Within r2SCANh, CaHo2S4 (Pnma) is found to have a unit-cell volume (28 atoms) of 653.8 Å³.

Within r2SCAN, rhombohedral Tl₂PaW₃O₁₂ (R3̄m, #166) is found to have a conventional cell volume (hexagonal axes, Z = 3) of 886.7 Å³.

Within PET-OMat-S (machine-learned potential), ZnCl2 (I-42d) is found to have a cell volume (Z = 4) of 348.0 Å³ and a volume per atom of 29.00 Å³.

Within PBEsol, tetragonal Cu₂CoSiTe₄ (I4̄2m, #121) (remark: not the ground state) is found to have a cell volume V (Z = 2) of 395.6 Å³ and a volume per atom of 24.72 Å³.

NiCu2Al3 (P4/mmm) was studied in PBEsol, where its volume of the unit cell (6 atoms) equals 74.85 Å³ and its volume per atom equals 12.47 Å³.

Within PBEsol, orthorhombic HfZr₃CN₂ (Imm2, #44) is found to have a unit cell volume (Z = 2) of 192.1 Å³.

Within PET-OMAD-S (machine-learned potential), tetragonal Al₄As₃Sb (P4̄m2, #115) is found to have a unit cell volume of 194.8 Å³ and a number of atoms in the cell of 8.

Within r2SCAN+rVV10, cubic Ag₃NbS₄ (I4̄3m, #217) is found to have a volume of the conventional unit cell (16 atoms) of 306.0 Å³.